Calculated properties

| Crystal | Space group | Theory | Remark | HSE06 Raman shift of the most intense line [cm⁻¹] |
|---|---|---|---|---|
| InZn2PN4 | Pmn21, no. 31 | DFT-HSE06 | with a line 76% as strong at 482 cm⁻¹ | 667 |